Calculated properties

compound & space group & method & remark & total spin moment [μB per formula unit] \\
\hline
cubic Mn$_{4}$FeRu$_{3}$Ni$_{4}$Al$_{4}$ & P-43m, no. 215 & AM05 & another spin order may be lower & 15.96 \\
CaSc2FeO6 & R-3 & HSE06 & another spin order may be lower & 2.0 \\
PrPt6B2 & P6/mmm & r²SCAN & 4f moments left out & 0.00 \\
MnGaGe & Fmmm & HSE06 & another spin order may be lower & 3.78 \\
MnCu$_{2}$Al Heusler alloy & Fm-3m, no. 225 & TM & - & 3.52 \\
trigonal LiInSeS & P-3m1, no. 164 & r²SCAN+rVV10 & - & 0.00 \\
tetragonal VFeCoGa & P4$_{2}$22, no. 93 & r²SCAN & doubtful: the cells may be in different spin or electronic states, so their differences needn't come from the stated change; another spin order may be lower & 1.98 \\
rhombohedral LiAc$_{2}$Ir$_{3}$ & R-3m, no. 166 & PBE & - & 0.00 \\
orthorhombic KTiF$_{5}$ & Imm2, no. 44 & r²SCAN & - & 0.00 \\
Co2Cu2Ni & C2/m & rev-vdW-DF2 & another spin order may be lower & 3.71 \\
hexagonal ThCoSn & P-62m, no. 189 & r²SCAN & - & 0.00 \\
monoclinic Y$_{2}$NiCrO$_{6}$ & P2$_{1}$/c, no. 14 & r²SCAN+U & - & 0.00 \\